Q: What does HSE give for BiAlCl6 (space group R-3)?
A: The single-crystal elastic constant C33 is 59.25 GPa, the single-crystal elastic constant C44 is 28.73 GPa, the isotropic Poisson ratio (VRH) is 0.201, the polycrystalline P-wave velocity is 3.684 km s⁻¹, the shear sound speed (polycrystalline) is 2.255 km s⁻¹ and the θ_D from elastic constants is 253.7 K.

Task: estimate the GGA-PBEsol result for CaCdBi (space group I4/mmm).
Answer: single-crystal elastic constant C33 79.31 GPa, single-crystal elastic constant C44 6.09 GPa and isotropic Poisson ratio (VRH) 0.340

Task: estimate the optB86b-vdW result for huebnerite manganese tungstate.
Answer: single-crystal elastic constant C33 268 GPa, single-crystal elastic constant C44 68.1 GPa and single-crystal elastic constant C66 43.9 GPa

Q: What does GGA-PBEsol give for Cs2AlCl5 (space group I4mm)?
A: The single-crystal elastic constant C33 is 17.45 GPa, the single-crystal elastic constant C44 is 7.15 GPa, the isotropic Poisson ratio (VRH) is 0.294, the polycrystalline P-wave velocity is 2.482 km s⁻¹, the shear sound speed (polycrystalline) is 1.341 km s⁻¹ and the θ_D from elastic constants is 138.7 K.

Task: estimate the rVV10 result for MgNbI4 (space group R-3m).
Answer: single-crystal elastic constant C33 34.18 GPa, single-crystal elastic constant C44 7.76 GPa and isotropic Poisson ratio (VRH) 0.276